DFT results

We ran HSE06 with spin-orbit coupling on trigonal Sn9W4S23 (space group P3) and found that its bandgap calculated using HSE06 with SOC is 0.77 eV, its VB-edge spin splitting Δv from HSE06 is 0.000 meV, its HSE06 k-linear spin-splitting coefficient at the VBM is 0.00 eV Å, its Rashba character of the spin texture around the valence band maximum in HSE06 is 0.00 %, its conduction-band-edge spin splitting calculated with HSE06 is 0.000 meV and its linear spin-splitting coefficient at the conduction band minimum (HSE06) is 0.02 eV Å.